{"formula": "hexagonal HfMoN", "sg": "P-62m", "xc": "r²SCAN", "unit cell volume [Å³]": 115.9, "number of atoms in the cell": 9}
{"formula": "trigonal BaSnGe", "sg": "P3m1", "xc": "r²SCAN", "unit cell volume (3 atoms) [Å³]": 96.06}
{"formula": "NaIrSe2", "sg": "R3m", "xc": "r²SCAN", "unit cell volume (hexagonal axes, 12 atoms) [Å³]": 250.4, "volume per atom [Å³]": 20.86}
{"formula": "tetragonal ordered Sc0.5Al0.5N", "sg": "P4/mmm", "xc": "PET-MAD-S 1.6 (machine-learned potential)", "unit cell volume (4 atoms) [Å³]": 39.81, "volume per atom [Å³]": 9.952}